First-principles data

Task: estimate the r2SCAN+rVV10 result for CsAgPS₃ (C2/m).
Answer: unit cell volume 655.9 Å³ and number of formula units Z 4

Q: What does DFT-LDA give for tungsten gallium chloride (WGaCl₆) (F4̄3m)?
A: The conventional cell volume is 779.0 Å³, the number of atoms in the cell is 32 and the volume per atom is 24.34 Å³.